DFT results

The neutral tellurium vacancy (VTe) (site 2 of 3) in Ga4Al4Te3Se5 (P3m1, #156) (48-atom cell, from the pure elements) was studied in MS0 (remark: doubtful: it includes the strain energy of another functional's geometry), where its formation energy equals 1.84 eV.
Ba3GaSn2O9 (P-3m1, #164) was studied in r²SCAN, where its elastic constant (C11) equals 259 GPa, its elastic constant (C12) equals 97.9 GPa, its elastic constant (C13) equals 95.8 GPa, its elastic constant (C33) equals 266 GPa, its elastic constant (C44) equals 76.5 GPa and its elastic constant (C14) equals 4.8 GPa.